Simulation summary

CuC2N2S2 (P-1), nanosheet, 1 layer
functional: PBEsol
remark: not the ground state; doubtful: the run may have ended in a false, metastable or unconverged electronic or spin state
net magnetic moment: 0.05 μB per atom